Within r²SCAN, ordered Mg₀.₅Zn₀.₅O (R3̄m) (at 300 K) is found to have a phonon thermal conductivity in the a direction inside one 100 nm grain of 9.3 W m⁻¹ K⁻¹, a phonon thermal conductivity in the b direction inside one 100 nm grain of 9.3 W m⁻¹ K⁻¹ and an intragranular κ_lat along the c axis (grain size 100 nm) of 5.7 W m⁻¹ K⁻¹.
Al4GeO8 (C2/m) (at 600 K) was studied in r²SCAN, where its phonon thermal conductivity in the a direction inside one 100 nm grain equals 5.4 W m⁻¹ K⁻¹, its phonon thermal conductivity in the b direction inside one 100 nm grain equals 15 W m⁻¹ K⁻¹ and its intragranular κ_lat along the c axis (grain size 100 nm) equals 6.2 W m⁻¹ K⁻¹.
CaAgP (Pnma) (at 600 K) was studied in r²SCAN, where its phonon thermal conductivity in the a direction inside one 100 nm grain equals 0.81 W m⁻¹ K⁻¹, its phonon thermal conductivity in the b direction inside one 100 nm grain equals 0.89 W m⁻¹ K⁻¹ and its intragranular κ_lat along the c axis (grain size 100 nm) equals 0.64 W m⁻¹ K⁻¹.
Within r²SCAN, Ba₂YBiO₆ (C2/m) (at 300 K) is found to have a phonon thermal conductivity in the a direction inside one 100 nm grain of 1.4 W m⁻¹ K⁻¹, a phonon thermal conductivity in the b direction inside one 100 nm grain of 1.6 W m⁻¹ K⁻¹ and an intragranular κ_lat along the c axis (grain size 100 nm) of 1.6 W m⁻¹ K⁻¹.
MgTiTeO₆ (P3̄1c) (at 300 K) was studied in r²SCAN, where its phonon thermal conductivity in the a direction inside one 100 nm grain equals 5.6 W m⁻¹ K⁻¹, its phonon thermal conductivity in the b direction inside one 100 nm grain equals 5.6 W m⁻¹ K⁻¹ and its intragranular κ_lat along the c axis (grain size 100 nm) equals 3.5 W m⁻¹ K⁻¹.
Within r²SCAN+rVV10, rhombohedral boron nitride (at 600 K) is found to have a phonon thermal conductivity in the a direction inside one 100 nm grain of 130 W m⁻¹ K⁻¹, a phonon thermal conductivity in the b direction inside one 100 nm grain of 130 W m⁻¹ K⁻¹ and an intragranular κ_lat along the c axis (grain size 100 nm) of 2.6 W m⁻¹ K⁻¹.
Ca₂CrSbO₆ (P2₁/m) (at 600 K) was studied in r²SCAN+U, where its phonon thermal conductivity in the a direction inside one 100 nm grain equals 2.8 W m⁻¹ K⁻¹, its phonon thermal conductivity in the b direction inside one 100 nm grain equals 3.4 W m⁻¹ K⁻¹ and its intragranular κ_lat along the c axis (grain size 100 nm) equals 2.9 W m⁻¹ K⁻¹.
Within r²SCAN+U, ZnMnIrO₆ (P3̄1c) (at 600 K) is found to have a phonon thermal conductivity in the a direction inside one 100 nm grain of 3.5 W m⁻¹ K⁻¹, a phonon thermal conductivity in the b direction inside one 100 nm grain of 3.5 W m⁻¹ K⁻¹ and an intragranular κ_lat along the c axis (grain size 100 nm) of 2.1 W m⁻¹ K⁻¹.
CsW3Cl9 (P-3) (at 300 K) was studied in r²SCAN+U+rVV10, where its phonon thermal conductivity in the a direction inside one 100 nm grain equals 0.56 W m⁻¹ K⁻¹, its phonon thermal conductivity in the b direction inside one 100 nm grain equals 0.56 W m⁻¹ K⁻¹ and its intragranular κ_lat along the c axis (grain size 100 nm) equals 0.48 W m⁻¹ K⁻¹.
CaSe₂O₅ (calcium pyroselenite) (Pbcn) (at 300 K) was studied in r²SCAN, where its phonon thermal conductivity in the b direction inside one 100 nm grain equals 0.76 W m⁻¹ K⁻¹.
Within r²SCAN+rVV10, KPaAs₂ (R3̄m) (at 300 K) is found to have a phonon thermal conductivity in the a direction inside one 100 nm grain of 5.8 W m⁻¹ K⁻¹, a phonon thermal conductivity in the b direction inside one 100 nm grain of 5.8 W m⁻¹ K⁻¹ and an intragranular κ_lat along the c axis (grain size 100 nm) of 1.1 W m⁻¹ K⁻¹.
MnGaIrO₆ (C2/c) (at 600 K) was studied in r²SCAN+U, where its phonon thermal conductivity in the a direction inside one 100 nm grain equals 3.6 W m⁻¹ K⁻¹, its phonon thermal conductivity in the b direction inside one 100 nm grain equals 3.9 W m⁻¹ K⁻¹ and its intragranular κ_lat along the c axis (grain size 100 nm) equals 2.9 W m⁻¹ K⁻¹.